intermetallic Nb3Mo5 in Im-3m was studied in GGA-PBEsol, where its atomic volume equals 16.0 A^3/atom.
Within r²SCAN, NiO2 in Pbcn is found to have an atomic volume of 8.5 A^3/atom.
intermetallic Ag3Au5 in Amm2 was studied in EAM (force field), where its atomic volume equals 16.9 A^3/atom.
In2WO5(O2) in P4/nmm was studied in r2SCAN+rVV10, where its atomic volume equals 11.1 A^3/atom.
Within r2SCAN+rVV10, TlAsCl4 in P21/c is found to have an atomic volume of 28.6 A^3/atom.
Within r2SCAN+SOC, chalcopyrite CuGaTe2 in I-42d (+1.5% uniaxial strain along [110]) is found to have an atomic volume of 27.5 A^3/atom.
Within r2SCAN+rVV10, LiAl(NH2)4 in P21/c is found to have an atomic volume of 8.4 A^3/atom.
CrAsS in Pca21 was studied in r²SCAN, where its atomic volume equals 17.5 A^3/atom.
zirconium zinc selenide (Zr3Zn4Se) in I4/mcm was studied in r²SCAN, where its atomic volume equals 17.6 A^3/atom.
OsOF4 in P21/c was studied in r2SCAN+rVV10, where its atomic volume equals 13.2 A^3/atom.
Within r²SCAN, calcium palladium oxide (CaPdO3) in Pnma is found to have an atomic volume of 11.4 A^3/atom.
Within r²SCAN, Hf3ZrNi4 in Pmm2 is found to have an atomic volume of 16.1 A^3/atom.
intermetallic MnAg3 in P4/mmm was studied in r²SCAN, where its atomic volume equals 16.9 A^3/atom.
Zr4V2CH in Fd-3m (no spin) was studied in r²SCAN, where its atomic volume equals 15.4 A^3/atom.
Within r²SCAN, W2CrIr9 in P4/mmm is found to have an atomic volume of 14.3 A^3/atom.
Within r²SCAN, TiCoB in Cmcm is found to have an atomic volume of 10.6 A^3/atom.